| Formula | Symmetry | System | measured | Theory | Result |
|---|---|---|---|---|---|
| cubic Cu1 Ir1 Ni1 Sn1 | F-43m | - | - | DFT-r2SCAN | hull distance 84 meV/atom; cohesive energy Ec 4.79 eV per atom; Fermi-level density of states 0.56 per eV per atom; bare Sommerfeld coefficient 5.28 mJ/(mol K²); density 12.75 g/cc; ΔEf with SOC -0.043 eV per atom |
| monoclinic Mg3 Sn1 Te4 | P2/c | - | - | r²SCAN+rVV10 | phonon contribution to the entropy (T = 50 K) 55.2 J/(mol K); phonon contribution to the entropy (T = 100 K) 144.0 J/(mol K); phonon contribution to the entropy (T = 200 K) 264.8 J/(mol K); phonon contribution to the entropy (T = 298 K) 340.8 J/(mol K); phonon contribution to the entropy (T = 600 K) 477.6 J/(mol K); phonon contribution to the entropy (T = 1000 K) 579.2 J/(mol K) |
| orthorhombic B3 Nb1 W1 | Cmcm | - | - | DFT-r2SCAN | hull distance 0.0 meV/atom; cohesive energy Ec 7.20 eV per atom; Fermi-level density of states 0.31 per eV per atom; bare Sommerfeld coefficient 3.65 mJ/(mol K²); density 10.63 g/cc; ΔEf with SOC -0.596 eV per atom |
| orthorhombic Mo1 Rh5 Ti6 | Cmmm | - | - | DFT-r2SCAN | hull distance 8 meV/atom; cohesive energy Ec 5.83 eV per atom; Fermi-level density of states 0.90 per eV per atom; bare Sommerfeld coefficient 25.3 mJ/(mol K²); density 8.39 g/cc |
| tetragonal Ca5 Pt2 Sb1 | I4/mcm | - | - | DFT-r2SCAN | hull distance 12 meV/atom; cohesive energy Ec 4.01 eV per atom; Fermi-level density of states 0.55 per eV per atom; bare Sommerfeld coefficient 10.32 mJ/(mol K²); density 5.37 g/cc; ΔEf with SOC -0.947 eV per atom |
| Nb2Zn | P42/mnm | - | - | DFT-r2SCAN | hull distance 14 meV/atom; cohesive energy Ec 4.89 eV per atom; Fermi-level density of states 0.81 per eV per atom; bare Sommerfeld coefficient 5.73 mJ/(mol K²); density 8.42 g/cc |
| K2Tl2Te2S | C2/m | - | - | r²SCAN+rVV10 | hull distance 62 meV/atom; cohesive energy Ec 2.80 eV per atom; Fermi-level density of states 0.03 per eV per atom; bare Sommerfeld coefficient 0.56 mJ/(mol K²); density 5.12 g/cc; ΔEf with SOC -0.698 eV per atom |
| orthorhombic In1 Li2 Sn1 | Pmmn | - | - | DFT-r2SCAN | hull distance 9 meV/atom; cohesive energy Ec 2.56 eV per atom; Fermi-level density of states 0.22 per eV per atom; bare Sommerfeld coefficient 2.04 mJ/(mol K²); density 5.15 g/cc; ΔEf with SOC -0.358 eV per atom |
| rhombohedral Al1 Au2 Ca1 | R-3m | - | - | DFT-r2SCAN | hull distance 69 meV/atom; cohesive energy Ec 3.81 eV per atom; Fermi-level density of states 0.43 per eV per atom; bare Sommerfeld coefficient 4.04 mJ/(mol K²); density 8.83 g/cc; ΔEf with SOC -0.699 eV per atom |
| hexagonal Co3 Ru1 Ta2 | P6_3/mmc | - | - | DFT-r2SCAN | hull distance 74 meV/atom; cohesive energy Ec 6.20 eV per atom; Fermi-level density of states 1.19 per eV per atom; bare Sommerfeld coefficient 16.86 mJ/(mol K²); density 13.28 g/cc; ΔEf with SOC -0.143 eV per atom |
| tetragonal Ca2 Co1 | I4/mmm | - | - | DFT-r2SCAN | hull distance 260 meV/atom; cohesive energy Ec 2.70 eV per atom; Fermi-level density of states 0.66 per eV per atom; bare Sommerfeld coefficient 4.62 mJ/(mol K²); density 2.75 g/cc |
| triclinic Cu1 F6 Ti1 | P-1 | - | - | DFT-r2SCAN | phonon contribution to the entropy (T = 50 K) 16.0 J/(mol K); phonon contribution to the entropy (T = 100 K) 54.4 J/(mol K); phonon contribution to the entropy (T = 200 K) 131.2 J/(mol K); phonon contribution to the entropy (T = 298 K) 192.0 J/(mol K); phonon contribution to the entropy (T = 600 K) 316.8 J/(mol K); phonon contribution to the entropy (T = 1000 K) 416.0 J/(mol K) |
| rhombohedral Be1 Cu4 S5 | R3m | -0.5% equibiaxial strain in (11-20) | - | PBEsol+DMFT | electronic specific-heat coefficient γ 14.81 mJ/(mol K²) |
| HfRh2Zn | Fm-3m | - | - | PBEsol+DMFT | electronic specific-heat coefficient γ 2.076 mJ/(mol K²) |
| tetragonal Co1 Cu5 Pt2 | I4/mmm | in the unit cell of CoPt2Ni5 | - | PBEsol+DMFT | electronic specific-heat coefficient γ 27.360 mJ/(mol K²) |
| trigonal Ga3 O14 Si2 Sr3 Ta1 | P321 | - | - | a learned potential, harmonic, on a structure that the potential relaxed and DFT didn't | edge ratio ν_high/ν_low of the lowest-lying vibrational band gap predicted by an ML potential (1 for a gapless spectrum) 1.03; zero-point energy from a machine-learned potential 75.1 meV/atom; vibrational entropy at 298 K from a machine-learning potential 448 J/(mol K) |
| monoclinic As4 S3 Sc8 | C2/m | - | - | r²SCAN, harmonic, at constant volume | r2SCAN harmonic phonon heat capacity at 298 K 344 J/(mol K) |
| ScInN2 | P-3m1 | - | - | DFT-r2SCAN | minimum optical phonon frequency ω_min at the Γ point (imaginary modes negative) 79.30 cm^-1; direction-averaged CLTE at room temperature 9.009 ×10⁻⁶ K⁻¹; Grüneisen parameter at room temperature 1.953; isobaric heat capacity Cp at room temperature 81.36 J/(mol K); entropy at 298.15 K 81.64 J/(mol K) |
| IrCo2Ni | I4/mmm | - | - | PBEsol+DMFT | electronic specific-heat coefficient γ 18.476 mJ/(mol K²) |
| tetragonal Au1 Cu1 Pd1 Pt1 | P4mm | - | - | DFT-r2SCAN | hull distance 43 meV/atom; cohesive energy Ec 4.38 eV per atom; Fermi-level density of states 0.59 per eV per atom; bare Sommerfeld coefficient 5.56 mJ/(mol K²); density 15.78 g/cc; ΔEf with SOC -0.108 eV per atom |
| cubic N1 Nb1 | Fm-3m | - | N1 Nb1 (phase not stated): Sommerfeld coefficient 2.6 mJ/(mol K²) (low-temperature specific heat) | PBEsol+DMFT | electronic specific-heat coefficient γ 2.420 mJ/(mol K²) |
| rhombohedral B2 Bi1 P1 | R3m | - | - | DFT-r2SCAN | entropy at 298.15 K 72.44 J/(mol K) |
| rhombohedral Co1 Ru4 (0001) | R-3m | 10.6 Å thick | - | PBEsol+DMFT | electronic specific-heat coefficient γ 25.270 mJ/(mol K²) |
| tetragonal Ca2 Mn6 Sc1 Si6 | I4/mmm | - | - | DFT-r2SCAN | hull distance 31 meV/atom; cohesive energy Ec 4.20 eV per atom; Fermi-level density of states 0.54 per eV per atom; bare Sommerfeld coefficient 19.2 mJ/(mol K²); density 4.11 g/cc |